Simulation summary

Ba4LaS5 (I4/m) by r²SCAN+rVV10 → cell volume V (20 atoms) 614.4 Å³, volume per atom 30.72 Å³
Ir6Zn3ZrAl2 (Immm) by DFT-r2SCAN → cell volume V 340.1 Å³, number of formula units Z 2
MgSiN₂ (P3m1) by PET-MAD-S 1.6 (machine-learned potential) → cell volume V 43.19 Å³, number of atoms in the cell 4
Al₂Ga₂N₂PAs (Cm) by DFT-PBEsol → cell volume V (32 atoms) 496.9 Å³, volume per atom 15.53 Å³